DFT results

| Formula | Symmetry | Method | Result |
|---|---|---|---|
| monoclinic Au1 Ge1 Y2 | #11 | r²SCAN | Y 4d PDOS at E$_F$ (states/eV/Y atom) 1.04; Au 5d PDOS at E$_F$ (states/eV/Au atom) 0.067; Ge 4s PDOS at E$_F$ (states/eV/Ge atom) 0.017; Ge 4p PDOS at E$_F$ (states/eV/Ge atom) 0.17 |
| orthorhombic Cu4 Ge2 Sr1 | #65 | r²SCAN | Sr 4d PDOS at E$_F$ (states/eV/Sr atom) 0.36; Cu 3d PDOS at E$_F$ (states/eV/Cu atom) 0.11; Ge 4s PDOS at E$_F$ (states/eV/Ge atom) 0.047; Ge 4p PDOS at E$_F$ (states/eV/Ge atom) 0.43 |
| orthorhombic Co1 Ir1 | #62 | r²SCAN | Co 3d PDOS at E$_F$ (states/eV/Co atom) 0.99; Ir 5d PDOS at E$_F$ (states/eV/Ir atom) 1.08 |
| cubic Cu1 Pd1 Pt6 | #225 | r²SCAN | Pd 4d PDOS at E$_F$ (states/eV/Pd atom) 1.55; Pt 5d PDOS at E$_F$ (states/eV/Pt atom) 1.20; Cu 3d PDOS at E$_F$ (states/eV/Cu atom) 0.15 |
| tetragonal Au1 Bi4 Pd3 Sr2 | #115 | r²SCAN+rVV10 | Sr 4d PDOS at E$_F$ (states/eV/Sr atom) 0.29; Pd 4d PDOS at E$_F$ (states/eV/Pd atom) 0.28; Au 5d PDOS at E$_F$ (states/eV/Au atom) 0.11; Bi 6s PDOS at E$_F$ (states/eV/Bi atom) 0.053; Bi 6p PDOS at E$_F$ (states/eV/Bi atom) 0.49 |
| orthorhombic Bi1 La1 Pd2 | #59 | r²SCAN | La 5d PDOS at E$_F$ (states/eV/La atom) 0.35; La 4f PDOS at E$_F$ (states/eV/La atom) 0.030; Pd 4d PDOS at E$_F$ (states/eV/Pd atom) 0.088; Bi 6s PDOS at E$_F$ (states/eV/Bi atom) 0.021; Bi 6p PDOS at E$_F$ (states/eV/Bi atom) 0.12 |
| monoclinic Mn1 Te4 Ti1 | #10 | r²SCAN+rVV10 | Mn 3d PDOS at E$_F$ (states/eV/Mn atom) 0.27; Ti 3d PDOS at E$_F$ (states/eV/Ti atom) 0.70; Te 5s PDOS at E$_F$ (states/eV/Te atom) 0.007; Te 5p PDOS at E$_F$ (states/eV/Te atom) 0.35 |
| cubic Ga2 Rh1 V1 | #225 | r²SCAN | V 3d PDOS at E$_F$ (states/eV/V atom) 0.73; Rh 4d PDOS at E$_F$ (states/eV/Rh atom) 0.28; Ga 4s PDOS at E$_F$ (states/eV/Ga atom) 0.058; Ga 4p PDOS at E$_F$ (states/eV/Ga atom) 0.12 |
| tetragonal Ru4 Si3 V1 | #123 | r²SCAN | V 3d PDOS at E$_F$ (states/eV/V atom) 0.71; Ru 4d PDOS at E$_F$ (states/eV/Ru atom) 0.087; Si 3p PDOS at E$_F$ (states/eV/Si atom) 0.029 |
| orthorhombic Cu5 Zn3 | #65 | r²SCAN | Cu 3d PDOS at E$_F$ (states/eV/Cu atom) 0.083; Zn 3d PDOS at E$_F$ (states/eV/Zn atom) 0.007 |
| Y2Au | Pnma | r²SCAN | Y 4d PDOS at E$_F$ (states/eV/Y atom) 0.95; Au 5d PDOS at E$_F$ (states/eV/Au atom) 0.072 |
| trigonal Ca2 Ge1 Ni4 Si1 | #164 | r²SCAN | Ca 3d PDOS at E$_F$ (states/eV/Ca atom) 0.26; Ni 3d PDOS at E$_F$ (states/eV/Ni atom) 0.54; Ge 4s PDOS at E$_F$ (states/eV/Ge atom) 0.024; Ge 4p PDOS at E$_F$ (states/eV/Ge atom) 0.40; Si 3p PDOS at E$_F$ (states/eV/Si atom) 0.40 |
| rhombohedral Au2 In7 Sr3 | #166 | r²SCAN | Sr 4d PDOS at E$_F$ (states/eV/Sr atom) 0.45; Au 5d PDOS at E$_F$ (states/eV/Au atom) 0.071; In 5s PDOS at E$_F$ (states/eV/In atom) 0.067; In 5p PDOS at E$_F$ (states/eV/In atom) 0.37 |
| cubic Ag1 In1 Pd1 Sc1 | #216 | r²SCAN | Sc 3d PDOS at E$_F$ (states/eV/Sc atom) 0.97; Pd 4d PDOS at E$_F$ (states/eV/Pd atom) 0.24; Ag 4d PDOS at E$_F$ (states/eV/Ag atom) 0.079; In 5s PDOS at E$_F$ (states/eV/In atom) 0.032; In 5p PDOS at E$_F$ (states/eV/In atom) 0.53 |
| cubic Au1 Cu4 U1 | #216 | r²SCAN | U 6d PDOS at E$_F$ (states/eV/U atom) 0.41; U 5f PDOS at E$_F$ (states/eV/U atom) 2.04; Cu 3d PDOS at E$_F$ (states/eV/Cu atom) 0.10; Au 5d PDOS at E$_F$ (states/eV/Au atom) 0.044 |
| orthorhombic Ag1 Au6 Pd5 | #65 | r²SCAN | Pd 4d PDOS at E$_F$ (states/eV/Pd atom) 0.46; Ag 4d PDOS at E$_F$ (states/eV/Ag atom) 0.034; Au 5d PDOS at E$_F$ (states/eV/Au atom) 0.10 |
| orthorhombic Ba1 Ga1 | #62 | r²SCAN | Ba 5d PDOS at E$_F$ (states/eV/Ba atom) 0.38; Ga 4s PDOS at E$_F$ (states/eV/Ga atom) 0.011; Ga 4p PDOS at E$_F$ (states/eV/Ga atom) 0.37 |
| orthorhombic Rh1 Sb1 Sc1 | #62 | r²SCAN | Sc 3d PDOS at E$_F$ (states/eV/Sc atom) 0.50; Rh 4d PDOS at E$_F$ (states/eV/Rh atom) 0.43; Sb 5s PDOS at E$_F$ (states/eV/Sb atom) 0.013; Sb 5p PDOS at E$_F$ (states/eV/Sb atom) 0.26 |
| monoclinic Ag3 Ga1 Mg1 Zn1 | #11 | r²SCAN | Ag 4d PDOS at E$_F$ (states/eV/Ag atom) 0.036; Zn 3d PDOS at E$_F$ (states/eV/Zn atom) 0.006; Ga 4s PDOS at E$_F$ (states/eV/Ga atom) 0.087; Ga 4p PDOS at E$_F$ (states/eV/Ga atom) 0.30 |
| tetragonal Cu2 Hf1 Sc3 | #99 | r²SCAN | Sc 3d PDOS at E$_F$ (states/eV/Sc atom) 1.03; Hf 5d PDOS at E$_F$ (states/eV/Hf atom) 1.32; Cu 3d PDOS at E$_F$ (states/eV/Cu atom) 0.13 |
| L11 PtCu | - | r²SCAN | Pt 5d PDOS at E$_F$ (states/eV/Pt atom) 0.49; Cu 3d PDOS at E$_F$ (states/eV/Cu atom) 0.11 |
| monoclinic Mg4 O24 Sc3 Si8 | #3 | r²SCAN | Sc 3d PDOS at E$_F$ (states/eV/Sc atom) 2.09; Si 3p PDOS at E$_F$ (states/eV/Si atom) 0.012; O 2p PDOS at E$_F$ (states/eV/O atom) 0.018 |
| Pd5Au4Zn | P4/mmm | r²SCAN | Pd 4d PDOS at E$_F$ (states/eV/Pd atom) 0.45; Au 5d PDOS at E$_F$ (states/eV/Au atom) 0.14; Zn 3d PDOS at E$_F$ (states/eV/Zn atom) 0.006 |
| tetragonal Cu2 Fe1 O4 | #141 | r²SCAN+U | Cu 3d PDOS at E$_F$ (states/eV/Cu atom) 0.35; Fe 3d PDOS at E$_F$ (states/eV/Fe atom) 0.24; O 2p PDOS at E$_F$ (states/eV/O atom) 0.37 |